Simulation summary

| crystal | space group | case | functional | remark | result |
|---|---|---|---|---|---|
| MgO2 | Pa-3 | (110) surface, ending in O over Mg2O2, from the bulk band edges | HSE06 hybrid DFT | - | surface IP 7.2 eV |
| monoclinic SrCdSCl2 | P2/m | - | DFT (PBEsol) | doubtful: it includes the strain energy of another functional's geometry | enthalpy of formation -1.6 eV/atom |
| tetragonal MgZn3O4 | P-4m2 | with the lattice vectors of CdZn3O4 | vdW-DF2 | - | lowest optical-branch frequency at the BZ center (negative for an imaginary mode) 103.0 cm^-1 |
| orthorhombic Hg2BeTe3 | Cmc21 | Te on the Hg site | DD-RSH-CAM | further charges may be stable | (2+/+) CTL above the VBM 0.14 eV; (2+/+) CTL below the CBM 1.29 eV; (+/0) CTL above the VBM 0.22 eV; (+/0) CTL below the CBM 1.21 eV; (0/2-) CTL above the VBM 1.09 eV; (0/2-) CTL below the CBM 0.34 eV |
| tetragonal K2OsO2Br4 | I4/mmm | - | r2SCAN+rVV10 | - | potassium electric field gradient (V_zz) -0.21 ×10²¹ V/m²; η_Q(K) 0.00; absolute value of the nuclear quadrupole coupling constant of potassium 0.306 MHz; highest nuclear quadrupole resonance frequency of potassium 0.153 MHz; oxygen electric field gradient (V_zz) -9.47 ×10²¹ V/m²; η_Q(O) 0.00 |
| hexagonal La3PuBr12 | P-6 | - | BEEF-vdW | doubtful: it includes the strain energy of another functional's geometry | ΔE_mix vs. P63/m PuBr3 and P63/m LaBr3 3.737 meV atom⁻¹ |
| monoclinic Sc3TeSe | P21/m | - | r2SCAN meta-GGA | - | spin polarization of the current (negative for minority spin) 0.00 %; ħω_p (minimum over directions) 1.60 eV; maximum plasma frequency over all directions 2.32 eV; resistivity × mean free path (ρλ) 36.1 10⁻¹⁶ Ω m²; ρ × λ (best axis) 28.2 10⁻¹⁶ Ω m²; resistivity × electron MFP, worst axis 56.6 10⁻¹⁶ Ω m² |
| Ba3As2O8(0001)/CaSnF6(01-12) junction | - | - | r2SCAN+rVV10 with HSE06 band edges | - | valence-band edge of the film above that of the substrate 2.92 eV; conduction-band edge of the film above that of the substrate 1.22 eV |
| tetragonal Rh2AuGa | P4/mmm | - | r2SCAN meta-GGA | - | unscreened intraband plasma energy 5.80 eV; unscreened plasma energy (minimum over polarisation directions) 4.56 eV; plasmonic FOM (−Re ε/Im ε) at 633 nm 0.07; solar absorptivity of the opaque material 36 %; daylight transmission at 10 nm thickness 22 %; spectral width of the indefinite-permittivity range 0.00 eV |
| trigonal SrMgAu2Ga2 | P-3m1 | - | HSE06 hybrid DFT | - | lowest optical-branch frequency at the BZ center (negative for an imaginary mode) 50.86 cm^-1 |
| Pb4ZrTi3O12 | I4mm | holes | HSE06+SOC | - | Seebeck coefficient at 900 K and a carrier concentration of 1e+18 cm⁻³ 633 uV/K; Seebeck coefficient at 900 K and a carrier concentration of 1e+19 cm⁻³ 435 uV/K; Seebeck coefficient at 900 K and a carrier concentration of 1e+20 cm⁻³ 242 uV/K; Seebeck coefficient at 900 K and a carrier concentration of 1e+21 cm⁻³ 88 uV/K |
| tetragonal BaPbF4 | P4/mmm | - | SG4 | - | lowest optical-branch frequency at the BZ center (negative for an imaginary mode) 46.49 cm^-1; orientationally averaged electronic relative permittivity ε_r,∞ 2.840; mean long-wavelength refractive index 1.685; double refraction (n_e − n_o) -0.022 |
| tetragonal Sr2CaPt4Ga3 | P-4m2 | - | r2SCAN meta-GGA | - | L* value 75; redness (a*) -3; yellowness (b*) 11; C*_ab 11 |
| rhombohedral Pb7SBr12 | R-3 | - | r2SCAN+rVV10 | - | convex hull distance ΔE_hull 61 meV atom⁻¹; E_coh per atom 3.09 eV/atom; mass density 5.66 g/cm^3; heat of formation with spin-orbit effects included -0.861 eV/atom |
| Ba2PtO3 | Immm | - | HSE06+SOC | - | σ_a/τ (undoped, 900 K) 0.00018 ×10¹⁸ per Ω m s; b-axis electrical conductivity per relaxation time σ/τ of the undoped material at 900 K 0.0018 ×10¹⁸ per Ω m s; intrinsic electrical conductivity in the c direction divided by the relaxation time at 900 K 2.9e-05 ×10¹⁸ per Ω m s |
| Mg2SnSiP4 | I-4 | - | DD-RSH-CAM with spin-orbit coupling | - | theoretical difference between the lowest direct and fundamental band gaps (E_dir − E_g) in DD-RSH-CAM 0.00 eV |